First-principles data

When Cu2NiO4 in I41/a is calculated with r2SCAN+U, the zz component of the Cu electric-field-gradient tensor in its principal axis system is -7.88 ×10²¹ V/m², the ηQ(Cu) is 0.28, the abs(CQ) for Cu is 41.9 MHz, the highest-frequency Cu NQR line is 21.2 MHz, the zz component of the Ni electric-field-gradient tensor in its principal axis system is 10.2 ×10²¹ V/m² and the ηQ(Ni) is 0.00.
We ran r²SCAN on NaCaZnScSi₄O₁₂ in C2 and found that its zz component of the Na electric-field-gradient tensor in its principal axis system is 1.15 ×10²¹ V/m², its ηQ(Na) is 0.55, its abs(CQ) for Na is 2.89 MHz, its highest-frequency Na NQR line is 1.52 MHz, its zz component of the Ca electric-field-gradient tensor in its principal axis system is 4.66 ×10²¹ V/m² and its ηQ(Ca) is 0.71.
When C₁₄H₁₂N₂O₆ in P2₁/c is calculated with r2SCAN+rVV10, the zz component of the N electric-field-gradient tensor in its principal axis system is -2.40 ×10²¹ V/m², the ηQ(N) is 0.24, the abs(CQ) for N is 1.19 MHz and the highest-frequency N NQR line is 0.962 MHz.
When Y4Zr2Sn3N3 in C2/c is calculated with r²SCAN, the zz component of the Zr electric-field-gradient tensor in its principal axis system is 4.04 ×10²¹ V/m², the ηQ(Zr) is 0.27, the abs(CQ) for Zr is 17.2 MHz and the highest-frequency Zr NQR line is 5.08 MHz.